Computed values

trigonal SrZn2As2 (10-11) covered by cubic AlAs (110) was studied in r²SCAN+rVV10, where its work of separation equals 0.51 J/m², its shortest distance across equals 2.48 Å and its interface dipole equals 1.19 eV.
Within r²SCAN+rVV10, cubic antiperovskite Ca3PN (110) covered by hexagonal Pt2Ge (10-10) (remark: this method failed a lab check: work of separation) is found to have a work of separation of 2.40 J/m².
Fm-3m CaSe(100) on F-43m AlSb(110) was studied in r²SCAN+rVV10, where its work of separation equals 0.517 J/m², its shortest distance across equals 2.53 Å and its interface dipole equals -1.22 eV.
Within r²SCAN+rVV10, an Al3Sc (111)/corundum-type Al2O3 (01−12) stack (remark: this method failed a lab check: a work of adhesion's change between two substrates) is found to have a work of separation of 1.25 J/m², a work of adhesion (at most twice the metal's surface energy) of 1.25 J/m² and a contact angle of 99.8 degrees.